compound & symmetry & theory & result \\
\hline
InGaTeS & Pm, No. 6 & PET-OMAD-S+D3(BJ) (machine-learned potential) & unit-cell volume (8 atoms) 209.8 Å³ \\
GeSi$_{2}$C$_{2}$Sn & P3m1, No. 156 & PET-OMAD-S (machine-learned potential) & unit cell volume 92.05 Å³; number of formula units Z 1; volume per atom 15.34 Å³ \\
Dy$_{2}$Fe$_{14}$Al$_{3}$ & R3m, No. 160 & DFT-r2SCAN & cell volume V (hexagonal axes, Z = 3) 805.4 Å³ \\
ZrWN2 & R-3m & PBE+rVV10L & cell volume V (hexagonal axes, Z = 3) 131.9 Å³ \\
BaPdH$_{6}$ & R$\bar{3}$m, No. 166 & PET-MAD-S 1.6 (machine-learned potential) & volume of the unit cell (hexagonal axes, 24 atoms) 287.9 Å³ \\
NiPt$_{3}$Si$_{4}$ & Pm, No. 6 & PET-OMat-S (machine-learned potential) & unit cell volume 116.3 Å³; number of atoms in the cell 8; volume per atom 14.54 Å³ \\
B3N2P & I-4m2 & vdW-DF3-opt1 & unit cell volume 92.21 Å³; number of formula units Z 2 \\
BaSbO$_{3}$ & C2/m, No. 12 & PBEsol+D3(BJ) & volume of the unit cell 297.9 Å³; number of formula units Z 4; volume per atom 14.90 Å³ \\
SnO2 & Pbcn & r2SCAN+rVV10 & cell volume V 284.9 Å³; number of formula units Z 8 \\
ordered InP$_{0.5}$Sb$_{0.5}$ & R$\bar{3}$m, No. 166 & DFT-PBE & unit cell volume (hexagonal axes, 12 atoms) 300.5 Å³ \\
LaScNi$_{2}$Ga$_{2}$ & C2/m, No. 12 & DFT-r2SCAN & volume of the conventional unit cell (12 atoms) 220.6 Å³ \\
OsAsP & Pbca & DFT-r2SCAN & cell volume 395.8 Å³; number of formula units Z 8; volume per atom 16.49 Å³ \\
W$_{5}$Mo & Cmmm, No. 65 & DFT-PBE & unit-cell volume (12 atoms) 193.0 Å³ \\
CsAuCaTe$_{2}$ & Cmme, No. 67 & DFT-PBEsol & unit cell volume (20 atoms) 759.3 Å³; volume per atom 37.96 Å³ \\
C15H17ClN2 & P-1 & r2SCAN+rVV10 & cell volume V 624.4 Å³; number of formula units Z 2 \\
rock salt HfC & - & SevenNet-0 (machine-learned potential) & volume of the conventional unit cell (8 atoms) 100.6 Å³ \\
Sn$_{2}$TiTaO$_{6}$ & P4/mmm, No. 123 & MACE-MPA-0 (machine-learned potential) & volume of the unit cell (Z = 1) 131.5 Å³ \\
Ba$_{2}$SrHfTi$_{2}$O$_{9}$ & Cmmm, No. 65 & MACE-MPA-0 (machine-learned potential) & volume of the unit cell 403.1 Å³; number of atoms in the cell 30; volume per atom 13.44 Å³ \\
CoAl & R-3m & PET-OMat-S (machine-learned potential) & unit cell volume (hexagonal axes, Z = 3) 74.17 Å³; volume per atom 12.36 Å³ \\
PbB$_{2}$S$_{3}$F$_{2}$ & P31m, No. 157 & r2SCAN+rVV10 & conventional cell volume (Z = 1) 132.9 Å³; volume per atom 16.61 Å³ \\
BaMg2Sn2 & P4/nmm & DFT-r2SCAN & unit cell volume (10 atoms) 292.5 Å³ \\
NaV2O5 & Pmmn & HSEsol & unit-cell volume (Z = 2) 191.5 Å³ \\
ScInAl$_{2}$O$_{6}$ & P$\bar{3}$m1, No. 164 & SevenNet-0 (machine-learned potential) & unit cell volume (Z = 1) 109.4 Å³ \\
TiNbO4 & I-4m2 & DFT-PBEsol & volume of the conventional unit cell (12 atoms) 145.7 Å³ \\